r2SCAN+rVV10 with HSE06 band edges gives a copper substitutional on zinc (Cu(Zn)) in zinc telluride (ZnTe) [P63mc, hexagonal] (site 2b at 1/3 2/3 0.12, in the growth that favours it most) (remark: further charges may be stable) a defect formation energy at mid-gap of -0.27 eV. r2SCAN with HSE06 band edges predicts that a nitrogen substitutional on oxygen (N(O)) in high-temperature barium metasilicate (site 4a at 0.18 0.28 0.54) has a free-to-bound emission linewidth at 300 K (electron capture in charge state 0) of 0.76 eV. r²SCAN predicts that AlCuY4 [C2/c, monoclinic] has an E_form of -0.15 eV atom⁻¹. r²SCAN predicts that Cu4Ni3Mn [C2/m, monoclinic] has a bulk modulus of 174 GPa. r²SCAN gives RuFeTa2 [Fm-3m, cubic] a Fermi-level density of states g(E_F) in the presence of SOC of 0.56 per eV per atom and an E_coh (SOC) of 6.67 eV atom⁻¹. r²SCAN predicts that InTiHf2 [I4/mmm, tetragonal] has a magnitude of the Ti quadrupole coupling constant of 46.9 MHz, a highest zero-field quadrupole resonance frequency of the Ti nuclei of 10.0 MHz, an In-site V_zz of 0.24 ×10²¹ V/m², an indium electric field gradient (EFG) asymmetry parameter of 0.13, a magnitude of the In quadrupole coupling constant of 4.40 MHz and a highest zero-field quadrupole resonance frequency of the In nuclei of 0.732 MHz. r²SCAN gives RuZrY [P-62m, hexagonal] a volume-normalized absorption cross section of a small nanosphere in water (400–700 nm) of 11 μm²/μm³ and a volume-normalized absorption cross section of a small nanosphere in water (700–1350 nm) of 5.2 μm²/μm³. r²SCAN predicts that Y3Au4Ge2 [C2/m] has a N_4d(E_F) of Y in states/(eV·Y atom) of 0.38, a N_5d(E_F) of Au in states/(eV·Au atom) of 0.053, a N_4s(E_F) of Ge in states/(eV·Ge atom) of 0.011 and a N_4p(E_F) of Ge in states/(eV·Ge atom) of 0.32.